DFT results

crystal & symmetry & functional & remark & magnetic moment [μB/formula unit] \\
\hline
rutile-type CaCl2 & - & r2SCAN meta-GGA & - & 0.00 \\
ThTlPb4 & P4/mmm & r2SCAN+rVV10 & - & 0.00 \\
Mn-Cu-Ga compound MnCu2Ga & No. 123 & r2SCAN meta-GGA & not the ground state & 3.70 \\
V2Na2As2O & No. 139 & r2SCAN meta-GGA & - & 0.00 \\
manganese palladium arsenide (MnPd2As) & No. 225 & PBE+D2 & - & 4.22 \\
triclinic CaGe2O5 & - & HSE06 hybrid DFT & - & 0.00 \\
Nb2CP MAX phase & - & r2SCAN meta-GGA & - & 0.00 \\
lithium titanium oxide (Li2TiO3) & No. 15 & r2SCAN+U & - & 0.00 \\